DFT results

DFT (r2SCAN) predicts that Sr3Cu2Ag4 (C2/m, no. 12) has an average Bader volume of Sr of 20.3 Å3, an average Bader volume of Cu of 23.7 Å3 and an average Bader volume of Ag of 29.5 Å3.

DFT (r2SCAN) predicts that Tb3CuAl3Ge2 (P-62m, no. 189) has an average Bader volume of Tb of 17.6 Å3, an average Bader volume of Cu of 21.3 Å3, an average Bader volume of Al of 15.4 Å3 and an average Bader volume of Ge of 28.3 Å3.

r²SCAN+U+rVV10 gives Ag2NiBr6 (P2_1/c, no. 14) an average Bader volume of Ag of 17.7 Å3, an average Bader volume of Ni of 11.3 Å3 and an average Bader volume of Br of 31.3 Å3.

DFT (r2SCAN) gives Ba2CuAu3As4 (P-4m2, no. 115) an average Bader volume of Ba of 25.2 Å3, an average Bader volume of Cu of 15.9 Å3, an average Bader volume of Au of 23.5 Å3 and an average Bader volume of As of 22.1 Å3.

r²SCAN+rVV10 gives K6I3Br2Cl (C2/m, no. 12) an average Bader volume of K of 22.4 Å3, an average Bader volume of I of 59.9 Å3, an average Bader volume of Br of 48.9 Å3 and an average Bader volume of Cl of 42.6 Å3.

DFT (r2SCAN) predicts that Mn4GaGe3 (R3, no. 146) has an average Bader volume of Mn of 12.2 Å3, an average Bader volume of Ga of 15.1 Å3 and an average Bader volume of Ge of 17.2 Å3.

DFT (r2SCAN) predicts that NbWB3 (Cmcm, no. 63) has an average Bader volume of Nb of 11.1 Å3, an average Bader volume of W of 13.1 Å3 and an average Bader volume of B of 8.1 Å3.

r²SCAN+rVV10 gives C4H2N5O6Rb (Pc) an average Bader volume of Rb of 25.0 Å3, an average Bader volume of C of 6.9 Å3, an average Bader volume of O of 16.0 Å3, an average Bader volume of N of 10.8 Å3 and an average Bader volume of H of 3.6 Å3.

DFT (r2SCAN) predicts that Na16Ba6N (Im-3m, no. 229) has an average Bader volume of Na of 31.9 Å3, an average Bader volume of Ba of 54.2 Å3 and an average Bader volume of N of 22.2 Å3.

DFT (r2SCAN) predicts that MgIr4B4 (P4_2/n, no. 86) has an average Bader volume of Mg of 6.4 Å3, an average Bader volume of Ir of 19.1 Å3 and an average Bader volume of B of 7.7 Å3.

DFT (r2SCAN) gives Pd8BiTe2 (C2/m, no. 12) an average Bader volume of Pd of 16.7 Å3, an average Bader volume of Bi of 19.1 Å3 and an average Bader volume of Te of 20.6 Å3.

DFT (r2SCAN) gives La5Ir2Au (I4/mcm) an average Bader volume of La of 25.4 Å3, an average Bader volume of Ir of 29.9 Å3 and an average Bader volume of Au of 38.4 Å3.

DFT (r2SCAN) predicts that Heusler Fe2TiGa has an average Bader volume of Fe of 14.1 Å3, an average Bader volume of Ti of 10.1 Å3 and an average Bader volume of Ga of 14.8 Å3.

DFT (r2SCAN) gives YbCuGa3 (C2/m, no. 12) an average Bader volume of Yb of 16.7 Å3, an average Bader volume of Cu of 16.8 Å3 and an average Bader volume of Ga of 18.5 Å3.

r²SCAN+rVV10 predicts that RbThTe2Cl (P2_1/m, no. 11) has an average Bader volume of Rb of 29.1 Å3, an average Bader volume of Th of 23.5 Å3, an average Bader volume of Te of 51.6 Å3 and an average Bader volume of Cl of 37.0 Å3.

DFT (r2SCAN) gives ZrSi2 (Cmcm, no. 63) an average Bader volume of Zr of 13.7 Å3 and an average Bader volume of Si of 18.3 Å3.

DFT (r2SCAN) predicts that Na2Ti2Bi2O (I4/mmm) has an average Bader volume of Na of 10.0 Å3, an average Bader volume of Ti of 11.6 Å3, an average Bader volume of Bi of 46.4 Å3 and an average Bader volume of O of 13.5 Å3.

DFT (r2SCAN) predicts that YbCd3O4 (Cmmm, no. 65) has an average Bader volume of Yb of 13.1 Å3, an average Bader volume of Cd of 14.7 Å3 and an average Bader volume of O of 12.7 Å3.

r²SCAN+rVV10 predicts that RbVP2S7 (C2, no. 5) has an average Bader volume of Rb of 28.3 Å3, an average Bader volume of V of 9.9 Å3, an average Bader volume of P of 10.2 Å3 and an average Bader volume of S of 28.9 Å3.

DFT (r2SCAN) predicts that RbBi(SCN)4 (P2_12_12, no. 18) has an average Bader volume of Rb of 29.5 Å3, an average Bader volume of Bi of 20.1 Å3, an average Bader volume of C of 10.8 Å3, an average Bader volume of N of 18.7 Å3 and an average Bader volume of S of 30.0 Å3.

DFT (r2SCAN) gives SrRh2Zn2B (P4/mmm, no. 123) an average Bader volume of Sr of 18.1 Å3, an average Bader volume of Rh of 18.6 Å3, an average Bader volume of Zn of 17.3 Å3 and an average Bader volume of B of 9.3 Å3.

DFT (r2SCAN) predicts that Nb3Ru3Pd2 (Pmmm, no. 47) has an average Bader volume of Nb of 13.3 Å3, an average Bader volume of Ru of 16.4 Å3 and an average Bader volume of Pd of 16.7 Å3.

DFT (r2SCAN) gives Sc5MgAs6 (C2/m, no. 12) an average Bader volume of Sc of 11.1 Å3, an average Bader volume of Mg of 6.1 Å3 and an average Bader volume of As of 31.0 Å3.

DFT (r2SCAN) gives Cs2RhAgH6 (P-3m1, no. 164) an average Bader volume of Cs of 40.0 Å3, an average Bader volume of Rh of 16.9 Å3, an average Bader volume of Ag of 23.3 Å3 and an average Bader volume of H of 10.0 Å3.

r²SCAN+rVV10 predicts that Ba2SrYS4 (P2/m, no. 10) has an average Bader volume of Ba of 27.3 Å3, an average Bader volume of Sr of 18.4 Å3, an average Bader volume of Y of 15.9 Å3 and an average Bader volume of S of 32.8 Å3.

DFT (r2SCAN) predicts that Mg2Zr2CuAgAu2 (P-4m2, no. 115) has an average Bader volume of Mg of 5.8 Å3, an average Bader volume of Zr of 14.8 Å3, an average Bader volume of Cu of 20.6 Å3, an average Bader volume of Ag of 23.7 Å3 and an average Bader volume of Au of 29.7 Å3.

DFT (r2SCAN) predicts that CaGa2Al (Pnma, no. 62) has an average Bader volume of Ca of 14.9 Å3, an average Bader volume of Ga of 28.0 Å3 and an average Bader volume of Al of 13.5 Å3.

DFT (r2SCAN) predicts that Zr2VRh5 (Pbam, no. 55) has an average Bader volume of Zr of 12.0 Å3, an average Bader volume of V of 9.8 Å3 and an average Bader volume of Rh of 17.9 Å3.

DFT (r2SCAN) gives Zr6P2O (C2/m, no. 12) an average Bader volume of Zr of 17.5 Å3, an average Bader volume of P of 22.1 Å3 and an average Bader volume of O of 10.8 Å3.

r²SCAN+rVV10 predicts that CsSnSeS2 (P-1) has an average Bader volume of Cs of 38.1 Å3, an average Bader volume of Sn of 17.2 Å3, an average Bader volume of Se of 33.0 Å3 and an average Bader volume of S of 33.5 Å3.

r²SCAN+rVV10 gives La6SbAs2Se3 (C2/m, no. 12) an average Bader volume of La of 23.5 Å3, an average Bader volume of Sb of 41.0 Å3, an average Bader volume of As of 35.5 Å3 and an average Bader volume of Se of 34.3 Å3.

DFT (r2SCAN) gives Zr4AgIn3 (I4/mmm) an average Bader volume of Zr of 18.0 Å3, an average Bader volume of Ag of 23.6 Å3 and an average Bader volume of In of 25.1 Å3.